DFT results

1. 6H-Ba$_{3}$YRu$_{2}$O$_{9}$: r²SCAN mean Bader charge (Ba) 1.61 e, mean Bader charge (Y) 2.19 e, mean Bader charge (Ru) 1.94 e, mean Bader charge (O) -1.21 e
2. LaSc2Ag2 (P4/mbm): r²SCAN mean Bader charge (La) 0.58 e, mean Bader charge (Sc) 1.35 e, mean Bader charge (Ag) -1.64 e